Crystal  Space group  Theory  Remark  Result
LuCuCoAs2  F222, #22  r2SCAN  -  unit cell volume (Z = 4) 316.5 Å³
Sc4Rh8Zn2InGa  I4/mmm, #139  PBEsol  -  unit cell volume 480.3 Å³; number of formula units Z 2; volume per atom 15.01 Å³
CsSc(SH)4  C2/m, #12  r2SCAN+rVV10  -  unit cell volume 389.4 Å³; number of atoms in the cell 20
Li3BaCd2P3  R3m, #160  r2SCAN+rVV10  -  unit cell volume (hexagonal axes, Z = 3) 544.0 Å³; volume per atom 20.15 Å³
V2Al  I4/mmm  r2SCAN  -  unit cell volume 84.72 Å³; number of formula units Z 2
PtAl16Ti7O40  Fmm2  r2SCAN  -  unit cell volume 2616 Å³; number of formula units Z 4; volume per atom 10.22 Å³
Fe2Au  I4/mmm, #139  r2SCAN  -  unit cell volume (6 atoms) 84.00 Å³
CdHg2S3  Cc, #9  PET-MAD-S 1.6+D3(BJ) (machine-learned potential)  -  unit cell volume 611.3 Å³; number of atoms in the cell 24
hcp cobalt  P6_3/mmc, #194  PBE  -  unit cell volume (2 atoms) 21.67 Å³; volume per atom 10.83 Å³
indium monosulfide (InS)  Pnnm, #58  vdW-DF2  -  unit cell volume (Z = 4) 225.6 Å³
Ta4NiB4H  Immm, #71  r2SCAN  -  unit cell volume (20 atoms) 204.4 Å³; volume per atom 10.22 Å³
Al3GaO6  Cm  PBEsol  -  unit cell volume 195.0 Å³; number of formula units Z 2
C11H13ClN2O2  P2_1, #4  r2SCAN+rVV10  -  unit cell volume 548.7 Å³; number of formula units Z 2
CoPt3O6  Cmmm  r2SCAN  not the ground state  unit cell volume (Z = 2) 222.8 Å³
Ba2NiSi3  P-62m, #189  r2SCAN  -  unit cell volume (Z = 3) 439.6 Å³; volume per atom 24.42 Å³
CeSbSe  P4/nmm  r2SCAN  -  unit cell volume 163.0 Å³; number of atoms in the cell 6
Cu2Au2In3Sn  Pmm2, #25  PET-OMat-S (machine-learned potential)  -  unit cell volume (Z = 1) 162.1 Å³
Sr8Fe2Sb2O7  R-3m, #166  r2SCAN  -  unit cell volume (hexagonal axes) 1074 Å³; number of atoms in the cell 57
BaSrRu2O6  P4/mmm, #123  PBE  -  unit cell volume 128.5 Å³; number of formula units Z 1; volume per atom 12.85 Å³
ZrAuGe2  P4/nmm, #129  BLYP  -  unit cell volume (Z = 2) 158.1 Å³
CdScCrO4  P-4m2, #115  r2SCAN  -  unit cell volume (28 atoms) 340.5 Å³
Y2GaAlN4  Pmm2, #25  PBE  -  unit cell volume 111.2 Å³; number of formula units Z 1; volume per atom 13.90 Å³
Ni2Zr25Br48  R3m, #160  r2SCAN+rVV10  -  unit cell volume (hexagonal axes) 5558 Å³; number of formula units Z 3; volume per atom 24.70 Å³
BaSr3Sn4O12  Im-3m, #229  PBEsol  -  unit cell volume 543.9 Å³; number of atoms in the cell 40